Computed values

Ag2Ta3 (No. 139) | DFT (r2SCAN) | conventional cell volume 175.4 Å³ | number of formula units Z 2 | volume per atom 17.54 Å³
TiNi2Na2O5 (No. 2) | r2SCAN+U | volume of the unit cell (20 atoms) 202.6 Å³
ScGaO3 (R3c) | DFT (r2SCAN) | cell volume V (hexagonal axes, Z = 6) 318.0 Å³ | volume per atom 10.60 Å³
BiIn (P4/mmm) | DFT (PBEsol) | unit cell volume (2 atoms) 57.25 Å³
YBi3As4O16 (No. 81) | DFT (r2SCAN) | unit cell volume (Z = 1) 297.8 Å³ | volume per atom 12.41 Å³
Al4Ga2NAs5 (No. 156) | GFN1-xTB (tight binding) | unit-cell volume (12 atoms) 247.4 Å³
TaZn2Tl (P4/mmm) | DFT (r2SCAN) | unit cell volume 68.15 Å³ | number of formula units Z 1
NiNbSi (No. 129) | BEEF-vdW | volume of the conventional unit cell 82.52 Å³ | number of formula units Z 2
ZrRuAl (Cmcm) | DFT (r2SCAN) | conventional cell volume (Z = 4) 205.7 Å³
Sr2CrTaO6 (I4/m) | hybrid DFT (HSE06) (remark: not the ground state) | unit cell volume (Z = 2) 244.2 Å³
InNiCl3 (No. 127) | r2SCAN+U+rVV10 | volume of the conventional unit cell (10 atoms) 221.2 Å³
K3Cd2PdF9 (P-3m1) | DFT (r2SCAN) | cell volume V 247.5 Å³ | number of formula units Z 1 | volume per atom 16.50 Å³
MgRuNiGa (F-43m) | DFT (PBEsol) | volume of the conventional unit cell 210.1 Å³ | number of atoms in the cell 16 | volume per atom 13.13 Å³
As3NS4Br2 (No. 8) | r2SCAN+D4 | unit cell volume 533.6 Å³ | number of formula units Z 2
GdMn4In8 (I4/mmm) | PBE+U | cell volume (26 atoms) 542.6 Å³
Hg2OTe (I-42d) | TM | unit-cell volume 396.0 Å³ | number of atoms in the cell 16